Computed values

compound  symmetry  system  method  remark  result  lab value
orthorhombic Cu$_{2}$HgSnS$_{2}$Te$_{2}$  Fmm2, orthorhombic  -  DFT-PBEsol  -  bulk modulus K 60 GPa  -
orthorhombic Hf$_{3}$Ta$_{5}$N$_{8}$  Amm2, orthorhombic  -  DFT-PBEsol  -  electronic density of states near the Fermi level (within about 0.4 eV) 0.323 states/eV per atom; G$_{Hill}$ 194.5 GPa; E$_{Hill}$ 487.1 GPa; Poisson's ratio ν$_{H}$ in the Hill approximation 0.252; longitudinal sound velocity v$_{l}$ (polycrystalline) 6.263 km/s; speed of sound (shear waves, polycrystal) 3.604 km/s  -
La2YInO6  P21/c  at 300 K  DFT-r2SCAN  -  lattice thermal conductivity along the a axis 2.7 W/mK; lattice thermal conductivity along the b axis 2.8 W/mK; κ$_{L}$ along c 2.6 W/mK  -
cubic HfRhP  F$\bar{4}$3m, cubic  -  DFT (LDA)  without LO-TO splitting  top zone-centre optical mode 264 cm-1  -
orthorhombic Ba(NO$_{3}$)Cl  Pnma, orthorhombic  -  DFT-HSE06  -  calculated energy band gap 4.90 eV  -
tetragonal B  P4$_{2}$/nnm, tetragonal  -  DFT-r2SCAN  -  imaginary part of the interband dielectric function at 0.5 eV 53; imaginary part of the interband dielectric function at 0.75 eV 28; imaginary part of the interband dielectric function at 1 eV 18; imaginary part of the interband dielectric function at 1.25 eV 12; imaginary part of the interband dielectric function at 1.5 eV 6.1; imaginary part of the interband dielectric function at 2 eV 3.4  -
trigonal B$_{3}$P$_{2}$Sb  P3m1, trigonal  -0.5% equibiaxial strain in (0001)  DFT-HSE06  -  calculated minimum direct band gap 2.451 eV; ΔE vs. the undeformed cell 0.863 meV per atom; average in-plane stress (tensile positive) -1.926 GPa  -
hexagonal Ag$_{2}$Al  P$\bar{6}$2m, hexagonal  neutral Ag antisite on the Al site (Ag$_\text{Al}$) (site 2 of 2), aluminum-rich, 27 atoms/cell  DFT-PBEsol  doubtful  energy of formation 0.06 eV  -
ZrNi on InAs(110)  -  -  DFT-r2SCAN  -  interface energy E$_{int}$ -0.14 J/m^2  -
LaCe3N4  Cmmm  -  DFT-r2SCAN  -  net magnetization 0.17 T; spin polarization at the Fermi level 56 %  -
tetragonal Ir$_{4}$SiP  P4/mmm, tetragonal  -  DFT-r2SCAN  -  reflection dip wavelength λ$_{dip}$ 500 nm; reflectance at the dip 35 %  -
monoclinic Li$_{2}$Mn$_{3}$TeO$_{8}$  C2/c, monoclinic  -  r2SCAN+U shifted to the HSE06 gap  -  zero-frequency electronic refractive index 1.97; ε$_{∞}$ 3.89; optical constant n at 589 nm 2.17; Δn (long-wavelength limit) 0.050; double refraction for 589 nm light 0.221; direct absorption onset at α = 1 μm⁻¹ 2.12 eV  -
TiSi–GaP(001) interface  -  -  DFT-r2SCAN  -  interface energy E$_{int}$ 0.674 J/m^2  -
orthorhombic InAsSe  Pnma, orthorhombic  -  r2SCAN+rVV10  -  bulk/shear modulus ratio 1.77; longitudinal sound velocity 2.70 km/s; speed of sound (transverse waves) 1.53 km/s; v$_{m}$ 1.71 km/s; Debye temperature 170 K; minimum lattice thermal conductivity 0.36 W/mK  -
orthorhombic Sr$_{3}$ZnGa$_{2}$  Cmmm, orthorhombic  -  DFT-r2SCAN  -  calculated energy band gap 0.00 eV  -
monoclinic TlAg$_{2}$IF$_{2}$  P2$_{1}$/m, monoclinic  -  DFT-r2SCAN  -  calculated SOC-corrected minimum direct gap 1.74 eV  -
Be(0001)/rhombohedral trifluoride-type AlF$_{3}$(11$\bar{2}$0) stack  -  -  r2SCAN+rVV10  this method failed its lab check  ideal work of separation 0.17 J/m^2; work of adhesion (capped at twice the metal surface energy) 0.17 J/m^2; wetting angle θ 157 °  -
orthorhombic La$_{4}$PdSn$_{8}$  Pmm2, orthorhombic  -  DFT-r2SCAN  metallic, and in good metals electrons carry most of the heat  bulk/shear modulus ratio 1.77; longitudinal sound velocity 3.75 km/s; speed of sound (transverse waves) 2.13 km/s; v$_{m}$ 2.37 km/s; Debye temperature 231 K; minimum lattice thermal conductivity 0.48 W/mK  -
CsRbI2  P4/mmm  -  r2SCAN+rVV10  -  Rb NQCC (absolute value) 1.42 MHz; highest nuclear quadrupole resonance frequency of rubidium 0.711 MHz; principal component of the electric field gradient at the iodine site 0.092 ×10²¹ V/m²; iodine electric field gradient (EFG) asymmetry parameter 0.00; I NQCC (absolute value) 1.53 MHz; highest nuclear quadrupole resonance frequency of iodine 0.458 MHz  -
γ-TiAl  -  -  revTPSS  -  bulk modulus K 122 GPa  TiAl (γ, P4/mmm): bulk modulus 110 GPa (298 K)
Cs3La2YSe6  C2/m  -  r2SCAN+rVV10 shifted to the HSE06 gap  -  zero-frequency electronic refractive index 2.24; ε$_{∞}$ 5.03; optical constant n at 589 nm 2.38; Δn (long-wavelength limit) 0.079; double refraction for 589 nm light 0.109; Abbe coefficient 11  -
BiTiSbO6  P-31c  -  DFT-r2SCAN  -  one-dimensional r.m.s. amplitude of vibration of bismuth atoms at 298 K 0.090 Å; one-dimensional r.m.s. amplitude of vibration of titanium atoms at 298 K 0.077 Å; one-dimensional r.m.s. amplitude of vibration of antimony atoms at 298 K 0.064 Å; one-dimensional r.m.s. amplitude of vibration of oxygen atoms at 298 K 0.085 Å  -
orthorhombic VNi$_{2}$B$_{4}$  Immm, orthorhombic  -  DFT-r2SCAN  -  shear modulus 161 GPa; Young's modulus E 406 GPa; Poisson coefficient 0.26; calculated density 6.38 g/cm^3; bulk modulus 281 GPa; A^U 0.16  -
beta-InSe  P63/mmc  Sb on Se's site, in the growth that favours it most  r2SCAN+rVV10 with HSE06 band edges  -  defect formation energy with E$_{F}$ halfway between the VBM and CBM 0.98 eV  -